DFT results

Ta4Mo3 in I4/mmm / PBEsol / cell volume (Z = 2): 231.1 Å³ / volume per atom: 16.51 Å³
BaRaPdO3 in C2/c / PET-MAD-S 1.6 (machine-learned potential) / cell volume V (24 atoms): 431.2 Å³
SrMgOTe in P63mc / PBEsol / cell volume: 193.2 Å³ / number of formula units Z: 2
Tl3As in Pm-3m / r2SCAN / cell volume V (Z = 1): 111.4 Å³
RuCu6Pd2 in Immm / PBEsol / conventional cell volume: 222.4 Å³ / number of atoms in the cell: 18 / volume per atom: 12.36 Å³
Pr3Ru3I in P-62m / r2SCAN / cell volume (14 atoms): 420.0 Å³
Mn2FeIn in F-43m / PBEsol (remark: not the ground state) / unit cell volume: 217.0 Å³ / number of atoms in the cell: 16
CsVAs2S7 in C2 / r2SCAN / unit cell volume: 609.5 Å³ / number of formula units Z: 2 / volume per atom: 27.70 Å³